Calculated properties

- Hf$_2$Se$_4$IBr$_3$ in P1: BEEF-vdW unit-cell volume 315.0 Å³, number of atoms in the cell 10
- CsPrS$_2$ in R$\bar{3}$m: r2SCAN meta-GGA (remark: doubtful: the cell isn't fully relaxed) volume of the unit cell (hexagonal axes, 12 atoms) 380.1 Å³, volume per atom 31.67 Å³